First-principles data

1. Ca2LaYNi8 in R3m: DFT-r2SCAN net spin moment 0.00 Bohr magnetons per atom